DFT results

Task: estimate the r²SCAN result for W3Ru3Cd (space group P-6m2) (remark: the magnetic order is undecided).
Answer: net moment per formula unit 0.49 μB